cubic BaBe$_{13}$ in Fm-3c by r²SCAN → absorption of a small sphere in water (400 to 700 nm) 15 μm²/μm³, absorption of a small sphere in water (700 to 1350 nm) 5.3 μm²/μm³
tetragonal Hf$_2$IrAu$_3$ in P4mm by r²SCAN → absorption of a small sphere in water (400 to 700 nm) 7.9 μm²/μm³, absorption of a small sphere in water (700 to 1350 nm) 5.3 μm²/μm³
monoclinic Y$_2$SnGe in P2$_1$/m by r²SCAN → absorption of a small sphere in water (400 to 700 nm) 12 μm²/μm³, absorption of a small sphere in water (700 to 1350 nm) 7.7 μm²/μm³
La2Pt3ZnGa4 in P-4m2 by r²SCAN → absorption of a small sphere in water (400 to 700 nm) 23 μm²/μm³, absorption of a small sphere in water (700 to 1350 nm) 5.5 μm²/μm³
Y3Ni2Cu4 in C2/m by r²SCAN → absorption of a small sphere in water (400 to 700 nm) 18 μm²/μm³, absorption of a small sphere in water (700 to 1350 nm) 5.3 μm²/μm³
CaPtSi2 in Cmcm by r²SCAN → absorption of a small sphere in water (400 to 700 nm) 21 μm²/μm³, absorption of a small sphere in water (700 to 1350 nm) 8.9 μm²/μm³
orthorhombic Mg$_8$In$_3$Ga$_2$ in Cmmm by r²SCAN → absorption of a small sphere in water (400 to 700 nm) 8.7 μm²/μm³, absorption of a small sphere in water (700 to 1350 nm) 4.1 μm²/μm³
LaCuSi in P63/mmc by r²SCAN → absorption of a small sphere in water (400 to 700 nm) 16 μm²/μm³, absorption of a small sphere in water (700 to 1350 nm) 6.7 μm²/μm³
tetragonal BaPdPtGa$_2$ in P4/nmm by r²SCAN → absorption of a small sphere in water (400 to 700 nm) 27 μm²/μm³, absorption of a small sphere in water (700 to 1350 nm) 5.3 μm²/μm³
monoclinic Li$_3$CdGa in P2$_1$/m by r²SCAN → absorption of a small sphere in water (400 to 700 nm) 19 μm²/μm³, absorption of a small sphere in water (700 to 1350 nm) 7.8 μm²/μm³
orthorhombic ZrTiIr in Pnma by r²SCAN → absorption of a small sphere in water (400 to 700 nm) 12 μm²/μm³, absorption of a small sphere in water (700 to 1350 nm) 4.8 μm²/μm³
monoclinic Ca$_2$Ru$_2$C$_3$ in P2$_1$/c by r²SCAN → absorption of a small sphere in water (400 to 700 nm) 15 μm²/μm³, absorption of a small sphere in water (700 to 1350 nm) 5.9 μm²/μm³
tetragonal Pd$_5$GeAs in P4/mmm by r²SCAN → absorption of a small sphere in water (400 to 700 nm) 16 μm²/μm³, absorption of a small sphere in water (700 to 1350 nm) 3.8 μm²/μm³
tetragonal YRh$_2$Zn$_4$ in P4$_2$/mnm by r²SCAN → absorption of a small sphere in water (400 to 700 nm) 17 μm²/μm³, absorption of a small sphere in water (700 to 1350 nm) 4.8 μm²/μm³
tetragonal LaY$_2$In in P4/mmm by r²SCAN → absorption of a small sphere in water (400 to 700 nm) 16 μm²/μm³, absorption of a small sphere in water (700 to 1350 nm) 4.9 μm²/μm³
cubic PtGaSi in F-43m by r²SCAN → absorption of a small sphere in water (400 to 700 nm) 25 μm²/μm³, absorption of a small sphere in water (700 to 1350 nm) 4.8 μm²/μm³
hexagonal Ta$_4$GeC$_2$P in P-6m2 by r²SCAN → absorption of a small sphere in water (400 to 700 nm) 13 μm²/μm³, absorption of a small sphere in water (700 to 1350 nm) 4.3 μm²/μm³
tetragonal Ta$_3$PdAu in I4mm by r²SCAN → absorption of a small sphere in water (400 to 700 nm) 11 μm²/μm³, absorption of a small sphere in water (700 to 1350 nm) 5.1 μm²/μm³
tetragonal Ti$_4$IrAg in P4/mmm by r²SCAN → absorption of a small sphere in water (400 to 700 nm) 13 μm²/μm³, absorption of a small sphere in water (700 to 1350 nm) 3.4 μm²/μm³
cubic Y$_6$Al$_2$C in Fm-3m by r²SCAN → absorption of a small sphere in water (400 to 700 nm) 20 μm²/μm³, absorption of a small sphere in water (700 to 1350 nm) 5.3 μm²/μm³
monoclinic La$_3$YCo in C2/m by r²SCAN → absorption of a small sphere in water (400 to 700 nm) 16 μm²/μm³, absorption of a small sphere in water (700 to 1350 nm) 4.9 μm²/μm³
tetragonal LaNiGaN in P4/nmm by r²SCAN → absorption of a small sphere in water (400 to 700 nm) 17 μm²/μm³, absorption of a small sphere in water (700 to 1350 nm) 12 μm²/μm³
monoclinic TiTa$_2$NbC$_4$ in P2/m by r²SCAN → absorption of a small sphere in water (400 to 700 nm) 19 μm²/μm³, absorption of a small sphere in water (700 to 1350 nm) 8.0 μm²/μm³
tetragonal HfPdPtCu in I-4m2 by r²SCAN → absorption of a small sphere in water (400 to 700 nm) 11 μm²/μm³, absorption of a small sphere in water (700 to 1350 nm) 4.4 μm²/μm³